Computed values

When NiS (P63/mmc) is measured, the formation enthalpy is -92.8 kJ/mol, or -0.481 eV/atom (NiAs type, 298 K). We ran B3LYP on α-NiS (space group P63/mmc) and found that its formation enthalpy is -0.65 eV/atom. When K2MgH4 (space group I4/mmm) is calculated with HSEsol, the computed E_gap is 4.31 eV.